{"compound": "copper lead titanium oxide Cu2PbTiO4", "space_group": "I-4m2", "method": "PET-OMat-S (machine-learned potential)", "unit cell volume (Z = 2) [Å³]": 211.8}
{"compound": "Ga8Te3Se3S2", "space_group": "Pm", "method": "PBE+D3(BJ)", "volume of the unit cell [Å³]": 412.6, "number of formula units Z": 1}
{"compound": "barium platinum sulfide Ba4PtS3", "space_group": "Pm-3m", "method": "r²SCAN", "cell volume V (8 atoms) [Å³]": 263.9}
{"compound": "Co5AgNi4 intermetallic", "space_group": "P3m1", "method": "EAM (force field)", "unit cell volume [Å³]": 117.5, "number of atoms in the cell": 10}
{"compound": "Na3Mn2Si2O8", "space_group": "P1", "method": "GGA-PBE", "cell volume V [Å³]": 209.2, "number of formula units Z": 1}
{"compound": "ordered SrAs2.5P0.5", "space_group": "Cm", "method": "r²SCAN", "cell volume V (16 atoms) [Å³]": 400.1}
{"compound": "MgCdCo2O4", "space_group": "P3m1", "method": "PET-OMat-S (machine-learned potential)", "remark": "not the ground state", "volume of the unit cell [Å³]": 214.7, "number of formula units Z": 2, "volume per atom [Å³]": 13.42}
{"compound": "Ti2Mo intermetallic", "space_group": "C2/m", "method": "GGA-PBEsol", "volume of the conventional unit cell (6 atoms) [Å³]": 95.23}